Calculated properties

Calculations on Co2Sc5Sb (No. 140) with DFT (r2SCAN) yield a Sc 3d partial density of states at the Fermi level per eV per Sc atom of 0.71, a Co 3d partial density of states at the Fermi level per eV per Co atom of 0.52, a Sb 5s partial density of states at the Fermi level per eV per Sb atom of 0.005 and a Sb 5p partial density of states at the Fermi level per eV per Sb atom of 0.084.
Calculations on an Ir(001)/TiO2(110) (brookite type) stack with r²SCAN+rVV10 (remark: this method failed a lab check: a work of adhesion's change between two substrates) yield a work of separation of 1.49 J/m^2, a work of adhesion (limited to the metal's work of cohesion) of 1.49 J/m^2 and a contact angle (CA) of 125 °.
With DFT (r2SCAN), we obtain for Al3ZnSc12 (No. 123) a spontaneous magnetization of 0.21 T and a DOS spin polarization at EF of 65 %.
Calculations on S4I2O15 (No. 1) with r²SCAN+rVV10 and r²SCAN (remark: signs depend on the cell's orientation) yield a piezoelectric matrix element d21 (strain-charge form) of 2.9 pC/N, a piezoelectric matrix element d22 (strain-charge form) of -1.1 pC/N, a piezoelectric matrix element d23 (strain-charge form) of -2.1 pC/N, a piezoelectric matrix element d24 (strain-charge form) of 2.0 pC/N, a piezoelectric matrix element d25 (strain-charge form) of -6.5 pC/N and a piezoelectric matrix element d26 (strain-charge form) of -4.9 pC/N.